{"formula": "AgAlGeS₄", "sg": "I4̄, #82", "xc": "r²SCAN", "no": 2.296, "index of refraction for c-polarized light": 2.300}